DFT results

Formula & Symmetry & Theory & Result \\
\hline
strontium gold zinc silicide (Sr$_2$Au$_4$Zn$_3$Si) & P$\bar{4}$m2 & DFT-r2SCAN & volume of the conventional unit cell (10 atoms) 208.8 Å³ \\
Sn$_2$B$_3$N$_3$F$_4$ & P1 & DFT-HSE06 & volume of the conventional unit cell 187.7 Å³; number of formula units Z 1 \\
Cu-In-Sn compound CuInSn & R$\bar{3}$m & GAM & volume of the conventional unit cell (hexagonal axes) 421.1 Å³; number of formula units Z 6; volume per atom 23.40 Å³ \\
hafnium zirconium sulfide (HfZr$_3$S$_8$) & P$\bar{4}$m2 & DFT-PBEsol & volume of the conventional unit cell 239.4 Å³; number of formula units Z 1 \\
Hf$_3$S$_4$Se$_2$ & C2/m & PET-OMAD-S+D3(BJ) (machine-learned potential) & volume of the conventional unit cell 380.2 Å³; number of atoms in the cell 18; volume per atom 21.12 Å³ \\
Ta-Pd compound TaPd & P4/nmm & OFR2 & volume of the conventional unit cell 64.68 Å³; number of formula units Z 2 \\
Fe-Pd-Ag compound FePd$_4$Ag$_2$ & R$\bar{3}$m & DFT-r2SCAN & volume of the conventional unit cell (hexagonal axes) 319.4 Å³; number of atoms in the cell 21; volume per atom 15.21 Å³ \\
ZrHf2Ru3 & P4/mmm & AM05 & volume of the conventional unit cell 99.74 Å³; number of formula units Z 1 \\
Ba-Rh-In compound BaRh$_2$In$_5$ & Immm & DFT-r2SCAN & volume of the conventional unit cell (16 atoms) 387.0 Å³ \\
lithium manganese tin arsenide (Li$_3$Mn$_2$SnAs) & Imma & DFT-r2SCAN & volume of the conventional unit cell 501.5 Å³; number of atoms in the cell 28; volume per atom 17.91 Å³ \\
SrCaMg4N4 & C2/m & DFT-HSE06 & volume of the conventional unit cell 273.4 Å³; number of formula units Z 2 \\
ScRbC$_2$O$_6$ & R$\bar{3}$ & DFT-r2SCAN & volume of the conventional unit cell (hexagonal axes) 407.0 Å³; number of atoms in the cell 30 \\
Li-Mg-Ga compound Li$_2$MgGa & Fm$\bar{3}$m & LAK & volume of the conventional unit cell (16 atoms) 263.2 Å³ \\
strontium lead telluride (SrPb$_5$Te$_6$) & C2/m & DFT-r2SCAN & volume of the conventional unit cell (Z = 2) 851.1 Å³ \\
LiTlZnTe2 & C2/m & r2SCAN+rVV10 & volume of the conventional unit cell 564.0 Å³; number of formula units Z 4 \\
PbSiBi$_2$ & R3m & DFT-PBE & volume of the conventional unit cell (hexagonal axes, 12 atoms) 452.3 Å³; volume per atom 37.69 Å³ \\
LaVI5O16 & P21/c & DFT-PBEsol & volume of the conventional unit cell (Z = 4) 1378 Å³; volume per atom 14.98 Å³ \\
alpha-Ga4GeO8 & C2/m & DFT-r2SCAN & volume of the conventional unit cell 282.1 Å³; number of atoms in the cell 26; volume per atom 10.85 Å³ \\
RuCoNi2Al4 & Amm2 & PET-OMat-S (machine-learned potential) & volume of the conventional unit cell (16 atoms) 197.5 Å³ \\
WTiN & R3m & SevenNet-l3i5 (machine-learned potential) & volume of the conventional unit cell (hexagonal axes, 9 atoms) 107.5 Å³; volume per atom 11.95 Å³ \\
hexagonal lithium phosphide & P6$_3$/mmc & PET-OMat-S+D3(BJ) (machine-learned potential) & volume of the conventional unit cell (8 atoms) 107.6 Å³ \\
Ge$_2$PbSiN$_4$ & I$\bar{4}$ & DFT-PBEsol & volume of the conventional unit cell (16 atoms) 213.4 Å³ \\
calcium disulfide & Immm & DFT-HSE06 & volume of the conventional unit cell (6 atoms) 141.1 Å³ \\
CoAl & P213 & PET-MAD-S 1.6 (machine-learned potential) & volume of the conventional unit cell (Z = 4) 94.23 Å³ \\